Crystal & Symmetry & Case & Theory & Remark & Result \\
\hline
Sr3GeS4 & Pmn21 & mobile electrons & r²SCAN+SOC & - & highest power factor over relaxation time (with a coefficient of at least 100 microvolt per K, 600 K) 21 ×10¹⁰ W/(m K² s) \\
Mg3GaBi2 & C2/m & - & r²SCAN+rVV10 & - & quadrupole coupling size (Bi) 105 MHz; highest NQR line (Bi) 16.3 MHz \\
HgCd3SeTe3 & P3m1 & - & r²SCAN & - & theoretical band gap 0.33 eV \\
ScGaO3 & P63cm & temperature: 600 K & r²SCAN & - & cubic forces at classical thermal displacements percent of harmonic 21; four phonon percent of heat carrying phonons scattering 7; tunnelling percent of conductivity 17 \\
Ba2GaSbO & P21/m & mobile electrons & r²SCAN+SOC & The undoped crystal's own electrons and holes change the coefficient by 10 μV/K or more up to 10¹⁸ per cm³ at 600 K and up to 10¹⁹ at 900 K, and the second set's often at heavier doping and lower temperature too. Those values hang on the gap, and on giving electrons and holes the same relaxation time. r2SCAN usually makes a gap too narrow. HSE06 gives these bands a gap of 0.51 eV & Seebeck coefficient at 600 K (doping 1e+18 per cm³) -230 μV/K; Seebeck coefficient at 600 K (doping 1e+19 per cm³) -249 μV/K; Seebeck coefficient at 600 K (doping 1e+20 per cm³) -111 μV/K; Seebeck coefficient at 600 K (doping 1e+21 per cm³) -82 μV/K \\
Ca3Ge2As4 & P21/c & Si on As's site, site 4e at 0.49 0.2 0.77 & r²SCAN with HSE06 band edges & - & emission width at 300 K (electron capture at charge 0) 0.27 eV \\
Fe3Sn & Fm-3m & Zn substitutional on Fe (next to 4 Fe and 4 Sn), dopant: Zn, 16.7% & PBEsol+DMFT & - & largest lasting moment of a d shell in the paramagnet 2.051 μB; largest instantaneous moment of a d shell 2.422 μB \\
PtAlCrO6 & P42nm & temperature: 300 K & r²SCAN & - & median free path (heat carriers) 130 nm; median speed (heat carriers) 4.0 km/s; median lifetime (heat carriers) 29 ps \\
LaSc2Rh & P4/mmm & - & r²SCAN & - & resistivity times mean free path along worst axis 41.1 ×10⁻¹⁶ Ω m² \\
ZrS2/SnSe van der Waals heterostructure & - & - & r²SCAN+rVV10 with HSE06 band edges & unreliable, as it has next to no gap & electron barrier from the lower sheet into the upper -1.238 eV \\
Ba2InO & Cmcm & - & r²SCAN+rVV10 & - & resistivity times mean free path along worst axis 236 ×10⁻¹⁶ Ω m² \\
Ti2PdSi2 & P4/mbm & - & r²SCAN & - & field gradient Vzz (Ti) 2.38 ×10²¹ V/m²; field gradient's asymmetry (Ti) 1; quadrupole coupling size (Ti) 14.2 MHz; highest NQR line (Ti) 2.72 MHz; field gradient Vzz (Pd) -4.54 ×10²¹ V/m²; field gradient's asymmetry (Pd) 0.00 \\
diphosphorus trisulfide & P21/c & - & r²SCAN+D3(BJ) & doubtful & hole mass (harmonic mean over directions) 1.429 m_e \\
CaYCuSi3 & Fmmm & - & r²SCAN & - & elastic constant (C44) 57.1 GPa; elastic constant (C55) 78.3 GPa; elastic constant (C66) 58.7 GPa \\
Tl2PaSb2S6 & C2/m & - & r²SCAN+rVV10 shifted to the HSE06 gap & - & refractive index at long wavelengths 2.85; electronic permittivity 8.12; refractive index at 589 nm 3.03; birefringence at long wavelengths 0.204; birefringence at 589 nm 0.184; onset of direct absorption at 1 per μm 1.87 eV \\
MgCuAl & Amm2 & - & r²SCAN & - & width of hyperbolic range 0.00 eV; mean interband ε2 from 800 to 2500 nm 81 \\